Computed values

compound; symmetry; theory; result
Co₃NP; Cmcm; HSE06; "volume of the conventional unit cell (20 atoms) 185.6 Å³; volume per atom 9.278 Å³"
ZnBe₃SeTe₃; Pm; r2SCAN; "volume of the conventional unit cell 181.6 Å³; number of formula units Z 1; volume per atom 22.70 Å³"
Mg2Ga2Se5; P-3m1; rev-vdW-DF2; "volume of the conventional unit cell 213.3 Å³; number of atoms in the cell 9"
CdZnS2; P3m1; PET-MAD-S 1.6 (machine-learned potential); "volume of the conventional unit cell 178.9 Å³; number of formula units Z 2"